DFT results

TaMnFe (Imma) by GGA-PBEsol → average volume per atom 12.5 Å^3/atom
CaCu3Mn3RuO12 (R-3) by r²SCAN+U → average volume per atom 9.7 Å^3/atom
NaLi2UCl6 (R3) by r²SCAN+U → average volume per atom 23.9 Å^3/atom
VZnGa (P6_3/mmc), at 6 GPa by PBEsol+D3(BJ)-ATM → average volume per atom 12.9 Å^3/atom
Ca3Au4Ga4 (Immm) by r²SCAN → average volume per atom 20.6 Å^3/atom
Ta2NiAl3 (P6_3/mmc), at 20 GPa by r²SCAN+rVV10 → average volume per atom 13.2 Å^3/atom
YAu4Al2 (Pnma) by r²SCAN → average volume per atom 18.8 Å^3/atom
In3Al2N3As2 (Cm) by PET-OMat-S (machine-learned potential) → average volume per atom 18.1 Å^3/atom
Ti6Sn2O (P-3m1) by r²SCAN → average volume per atom 16.1 Å^3/atom
AlHfO2(BO3) (P-1) by r²SCAN → average volume per atom 9.7 Å^3/atom
Sr4BiAsN (Cmcm) by r²SCAN+rVV10 → average volume per atom 29.9 Å^3/atom
ordered Mg0.75Zn0.25O (Pmm2), at 16 GPa by GGA-PBEsol → average volume per atom 10.1 Å^3/atom
AuGe5Te4 (Cm) by r²SCAN+rVV10 → average volume per atom 24.9 Å^3/atom
NiFe2V3(PO4)6 (P1) by r²SCAN+U → average volume per atom 11.9 Å^3/atom
Ga4Al3Sb3As4 (Imm2) by SevenNet-0 (machine-learned potential) → average volume per atom 26.2 Å^3/atom
Sc3SiTe2 (C2/m) by GGA-PBEsol (remark: doubtful: it relaxed to a cell whose proportions differ from the given one's by over 8%) → average volume per atom 22.9 Å^3/atom